First-principles data

When LiAlW2N4 in P-3m1, trigonal is calculated with HSE, the theoretical bandgap energy is 0.9 eV.